Formula & Space group & Functional & Total magnetic moment per atom [μ_B/atom] \\
\hline
ordered Ba$_{0.5}$Sr$_{0.25}$Ca$_{0.25}$ & F$\bar{4}$3m & DFT (r2SCAN) & 0.00 \\
Ag$_{3}$CrTe$_{4}$ & P$\bar{4}$3m & mBEEF & 0.14 \\